Computed values

cubic YMg(110)/orthorhombic AlGaN2(100) [wurtzite (11-20)] Schottky contact by r2SCAN+rVV10 with HSE06 band edges (remark: this method failed a lab check: a barrier's change between two metals on one substrate) → electron Schottky barrier 1.88 eV, hole Schottky barrier 2.50 eV
CoMn2Se4 [C2/m, monoclinic] by r2SCAN + spin-orbit coupling → magnetic polarization J (spin only) 0.79 T
Zr2CrPd [P4/mmm, tetragonal] by r²SCAN → rigidity modulus 45.9 GPa, elastic modulus (E) 122 GPa, Poisson's ratio 0.32, crystal density 7.79 g/cm³, K 115 GPa, universal anisotropy index A^U 0.42
ordered InP0.8As0.2 [Imm2, orthorhombic] by r²SCAN → lowest optical-branch frequency at the BZ center (negative for an imaginary mode) 51.42 1/cm, mean phonon thermal conductivity κ_ph at a temperature of 300 K 38.29 W/m-K, isotopically pure lattice thermal conductivity κ_pure at 300 K, averaged over x, y and z 38.44 W/m-K